Computed values

With optB88-vdW, we obtain for chalcopyrite copper gallium selenide a unit cell volume (16 atoms) of 362.0 Å³ and a volume per atom of 22.63 Å³.
Calculations on Ce5Am2O13 [R3m] with DFT (r2SCAN) yield a unit cell volume (hexagonal axes) of 849.6 Å³ and a number of atoms in the cell of 60.
With DFT (r2SCAN), we obtain for LiNiSnY [F-43m] a unit cell volume (16 atoms) of 277.6 Å³.
Calculations on zinc hydride [Pbcn] with DFT-PBEsol yield a unit cell volume (Z = 4) of 99.34 Å³.